{"compound": "rhombohedral V3Mo4", "space_group": "R-3, rhombohedral", "method": "r²SCAN", "reflectance dip wavelength [nm]": 420, "reflectance at the local minimum of the reflection spectrum [%]": 55}
{"compound": "monoclinic BiVO4(010)/cubic ZnS(110)", "method": "r2SCAN+rVV10", "interfacial work of separation [J/m^2]": 0.610, "closest atomic contact across the interface [angstrom]": 2.04, "potential step due to the interface dipole [eV]": -0.317}
{"compound": "orthorhombic Mn7S3Te4", "space_group": "Imm2, orthorhombic", "method": "PBEsol+DMFT", "remark": "not the ground state", "largest long-lived d-shell local moment in the paramagnetic state [μB]": 4.570, "largest instantaneous d-shell moment m_inst [μB]": 4.608}
{"compound": "trigonal Ba2CaTe3", "space_group": "P-3m1, trigonal", "system": "H at an interstitial site (H_i), in the growth that favours it most", "method": "r2SCAN+rVV10 with HSE06 band edges", "formation energy in the +1 charge state with the Fermi level at the valence band maximum [eV]": 0.81, "formation energy in the -1 charge state with the Fermi level at the valence band maximum [eV]": 2.94}
{"compound": "triclinic AgSbTe3", "space_group": "P-1, triclinic", "method": "r2SCAN+rVV10", "magnetic moment per atom [Bohr magnetons per atom]": 0.00}
{"compound": "orthorhombic Na4SnTe4", "space_group": "P2_12_12_1, orthorhombic", "method": "HSE", "calculated electronic band gap [eV]": 1.73}
{"compound": "BiCrO4", "space_group": "Cmcm", "method": "r2SCAN+U", "cell volume per atom [Å3/atom]": 15.1}
{"compound": "hexagonal Ti4InGeN2", "space_group": "P-6m2, hexagonal", "method": "GGA-PBEsol", "E_f [eV per atom]": -1.29}